Computed values

* BaSrMgWO₆ (F4̄3m): hybrid DFT (HSE06) net moment 0.00 μB per formula unit
* K₃MoSe₄ (I4̄3m): DFT-PBEsol (remark: another spin order may be lower) magnetic moment per formula unit 0.88 μB